Computed values

r2SCAN predicts that Y2Zr2GaSb (I4mm) has an imaginary dielectric function ε2 (interband only) at 3 eV of 11 and an imaginary dielectric function ε2 (interband only) at 5 eV of 7.1.
r2SCAN gives ZrV₄B₂ (Cmmm, no. 65) an imaginary dielectric function ε2 (interband only) at 0.5 eV of 127, an imaginary dielectric function ε2 (interband only) at 0.75 eV of 69, an imaginary dielectric function ε2 (interband only) at 1 eV of 41, an imaginary dielectric function ε2 (interband only) at 1.25 eV of 29, an imaginary dielectric function ε2 (interband only) at 1.5 eV of 24 and an imaginary dielectric function ε2 (interband only) at 2 eV of 21.
r²SCAN+rVV10 gives Ca₂RhSi (R3m, no. 160) an imaginary dielectric function ε2 (interband only) at 3 eV of 5.4 and an imaginary dielectric function ε2 (interband only) at 5 eV of 3.6.
r2SCAN predicts that CoPd₃In₂Se₆ (P3̄m1, no. 164) has an imaginary dielectric function ε2 (interband only) at 0.5 eV of 5.2, an imaginary dielectric function ε2 (interband only) at 0.75 eV of 16, an imaginary dielectric function ε2 (interband only) at 1 eV of 36, an imaginary dielectric function ε2 (interband only) at 1.25 eV of 33, an imaginary dielectric function ε2 (interband only) at 1.5 eV of 26 and an imaginary dielectric function ε2 (interband only) at 2 eV of 20.
r2SCAN gives La₂Pd₃ZnGa₄ (P4̄m2, no. 115) an imaginary dielectric function ε2 (interband only) at 3 eV of 6.8 and an imaginary dielectric function ε2 (interband only) at 5 eV of 6.8.
r2SCAN predicts that Cu2TiSb (P4/mmm) has an imaginary dielectric function ε2 (interband only) at 0.5 eV of 21, an imaginary dielectric function ε2 (interband only) at 0.75 eV of 25, an imaginary dielectric function ε2 (interband only) at 1 eV of 20, an imaginary dielectric function ε2 (interband only) at 1.25 eV of 18, an imaginary dielectric function ε2 (interband only) at 1.5 eV of 20 and an imaginary dielectric function ε2 (interband only) at 2 eV of 17.
r2SCAN predicts that Mn2Co4Ga2C (I4/mmm) has an imaginary dielectric function ε2 (interband only) at 0.5 eV of 33, an imaginary dielectric function ε2 (interband only) at 0.75 eV of 24, an imaginary dielectric function ε2 (interband only) at 1 eV of 24, an imaginary dielectric function ε2 (interband only) at 1.25 eV of 23, an imaginary dielectric function ε2 (interband only) at 1.5 eV of 17 and an imaginary dielectric function ε2 (interband only) at 2 eV of 19.
r2SCAN gives TiNbB₃ (Cmcm, no. 63) an imaginary dielectric function ε2 (interband only) at 3 eV of 17 and an imaginary dielectric function ε2 (interband only) at 5 eV of 11.
r²SCAN+rVV10 predicts that Y₆CuTe₅ (C2/m, no. 12) has an imaginary dielectric function ε2 (interband only) at 3 eV of 6.1 and an imaginary dielectric function ε2 (interband only) at 5 eV of 8.7.
r2SCAN gives CoNi₂B (Cmcm, no. 63) an imaginary dielectric function ε2 (interband only) at 0.5 eV of 60, an imaginary dielectric function ε2 (interband only) at 0.75 eV of 48, an imaginary dielectric function ε2 (interband only) at 1 eV of 44, an imaginary dielectric function ε2 (interband only) at 1.25 eV of 37, an imaginary dielectric function ε2 (interband only) at 1.5 eV of 27 and an imaginary dielectric function ε2 (interband only) at 2 eV of 18.
r2SCAN gives Ni₄GeP (Pnma, no. 62) an imaginary dielectric function ε2 (interband only) at 3 eV of 11 and an imaginary dielectric function ε2 (interband only) at 5 eV of 8.6.
r2SCAN predicts that TiNi4Rh (P6/mmm) has an imaginary dielectric function ε2 (interband only) at 3 eV of 21 and an imaginary dielectric function ε2 (interband only) at 5 eV of 8.9.
r2SCAN predicts that Mg3Ga5 (Cmcm) has an imaginary dielectric function ε2 (interband only) at 0.5 eV of 38, an imaginary dielectric function ε2 (interband only) at 0.75 eV of 33, an imaginary dielectric function ε2 (interband only) at 1 eV of 37, an imaginary dielectric function ε2 (interband only) at 1.25 eV of 37, an imaginary dielectric function ε2 (interband only) at 1.5 eV of 40 and an imaginary dielectric function ε2 (interband only) at 2 eV of 52.
r2SCAN gives Hf2ZrAuN (P4/mmm) an imaginary dielectric function ε2 (interband only) at 0.5 eV of 2.9, an imaginary dielectric function ε2 (interband only) at 0.75 eV of 14, an imaginary dielectric function ε2 (interband only) at 1 eV of 23, an imaginary dielectric function ε2 (interband only) at 1.25 eV of 22, an imaginary dielectric function ε2 (interband only) at 1.5 eV of 16 and an imaginary dielectric function ε2 (interband only) at 2 eV of 21.
r2SCAN predicts that Mg₄CuGa₅ (I4, no. 79) has an imaginary dielectric function ε2 (interband only) at 3 eV of 16 and an imaginary dielectric function ε2 (interband only) at 5 eV of 3.7.
r2SCAN predicts that Mg2Ga7Al2 (P-1) has an imaginary dielectric function ε2 (interband only) at 3 eV of 14 and an imaginary dielectric function ε2 (interband only) at 5 eV of 2.6.
r2SCAN predicts that Ag2Zn5Ga5 (C2/m) has an imaginary dielectric function ε2 (interband only) at 0.5 eV of 204, an imaginary dielectric function ε2 (interband only) at 0.75 eV of 117, an imaginary dielectric function ε2 (interband only) at 1 eV of 83, an imaginary dielectric function ε2 (interband only) at 1.25 eV of 65, an imaginary dielectric function ε2 (interband only) at 1.5 eV of 52 and an imaginary dielectric function ε2 (interband only) at 2 eV of 29.
r2SCAN gives Zr2VZnN (P4/mmm) an imaginary dielectric function ε2 (interband only) at 3 eV of 15 and an imaginary dielectric function ε2 (interband only) at 5 eV of 7.6.
r2SCAN predicts that TbCu4Ag (F-43m) has an imaginary dielectric function ε2 (interband only) at 0.5 eV of 165, an imaginary dielectric function ε2 (interband only) at 0.75 eV of 54, an imaginary dielectric function ε2 (interband only) at 1 eV of 23, an imaginary dielectric function ε2 (interband only) at 1.25 eV of 9.2, an imaginary dielectric function ε2 (interband only) at 1.5 eV of 10 and an imaginary dielectric function ε2 (interband only) at 2 eV of 21.
r2SCAN predicts that La₂NiRhZn₄ (Amm2, no. 38) has an imaginary dielectric function ε2 (interband only) at 3 eV of 14 and an imaginary dielectric function ε2 (interband only) at 5 eV of 7.1.
r2SCAN gives ScZrZn₁₇ (R3m, no. 160) an imaginary dielectric function ε2 (interband only) at 3 eV of 29 and an imaginary dielectric function ε2 (interband only) at 5 eV of 5.8.
r2SCAN gives Ir₂HfGa (P4/mmm, no. 123) an imaginary dielectric function ε2 (interband only) at 3 eV of 22 and an imaginary dielectric function ε2 (interband only) at 5 eV of 14.
r2SCAN gives Ta₄BC (P2/m, no. 10) an imaginary dielectric function ε2 (interband only) at 0.5 eV of 18, an imaginary dielectric function ε2 (interband only) at 0.75 eV of 28, an imaginary dielectric function ε2 (interband only) at 1 eV of 27, an imaginary dielectric function ε2 (interband only) at 1.25 eV of 26, an imaginary dielectric function ε2 (interband only) at 1.5 eV of 22 and an imaginary dielectric function ε2 (interband only) at 2 eV of 20.
r2SCAN predicts that Ti₂TaP₂ (P4/mbm, no. 127) has an imaginary dielectric function ε2 (interband only) at 0.5 eV of 86, an imaginary dielectric function ε2 (interband only) at 0.75 eV of 47, an imaginary dielectric function ε2 (interband only) at 1 eV of 42, an imaginary dielectric function ε2 (interband only) at 1.25 eV of 38, an imaginary dielectric function ε2 (interband only) at 1.5 eV of 27 and an imaginary dielectric function ε2 (interband only) at 2 eV of 16.